Computed values

| Formula | Space group | Theory | Remark | Magnetization M [μB/atom] |
|---|---|---|---|---|
| K₂CoTe₂ | No. 72 | r²SCAN+rVV10 | - | 0.0 |
| LuUO₄ | No. 166 | r²SCAN+rVV10 | - | 0.0 |
| Rb2As2Te | P21 | HSE06 | - | 0.0 |
| TaRhP | Pnma | r²SCAN | - | 0.0 |
| NaGdAg₆O₈ | No. 200 | r²SCAN | the magnetic order is undecided | 0.4 |
| B2 nickel monosilicide | No. 221 | r²SCAN | - | 0.0 |
| Sr₂Pb₃ | No. 127 | r²SCAN | - | 0.0 |
| Cu₃Cd₂Zn | No. 166 | r²SCAN | - | 0.0 |
| NaVSi2O6 | C2/c | r²SCAN | - | 0.0 |
| BaSrCu2 | R3m | r²SCAN+rVV10 | - | 0.0 |
| PbLuCuS3 | Cmcm | rev-vdW-DF2 | - | 0.0 |
| Cs₂LiInF₆ | No. 225 | HSE06 | - | 0.0 |
| CsNpO₄ | No. 14 | r²SCAN | - | 0.0 |
| FeNiP | No. 189 | r²SCAN | - | 0.0 |
| MgTiCl₆ | No. 146 | r²SCAN+rVV10 | - | 0.0 |
| Sr₃AlHO₄ | No. 140 | r²SCAN | - | 0.0 |
| Cu4ZrS4 | I-42m | r²SCAN+rVV10 | - | 0.0 |
| CuCoO2 | P4/mmm | PBEsol | not the ground state | 0.0 |
| Zn₂ThSe₄ | No. 66 | r²SCAN+rVV10 | - | 0.0 |
| Co₃GaSnS₂ | No. 160 | PBE | - | 0.0 |
| Ti₈Ni₈In₃ | No. 83 | r²SCAN | - | 0.0 |
| K₃Ba₃CrAs₄ | No. 186 | r²SCAN | - | 0.3 |
| K₄Sb₂Br₃Cl₉ | No. 2 | HSEsol | - | 0.0 |
| LaThTe6 | Amm2 | vdW-DF3-opt2 | - | 0.0 |
| Li₂SeO₄·H₂O | No. 4 | r²SCAN | - | 0.0 |
| AgCuZr₂S₄ | No. 12 | r²SCAN | - | 0.0 |
| Y2PaBH4 | R3m | r²SCAN | - | 0.0 |
| La₆Ge₃I₅ | No. 12 | r²SCAN+rVV10 | - | 0.0 |
| La2ON | P4/mmm | r²SCAN+rVV10 | - | 0.0 |
| BaMg₂Ag₃ | No. 139 | r²SCAN | - | 0.0 |
| SmF3 | P-3c1 | r²SCAN | 4f moments left out | 0.0 |
| Ga2S3 | R-3m | r²SCAN+rVV10 | - | 0.0 |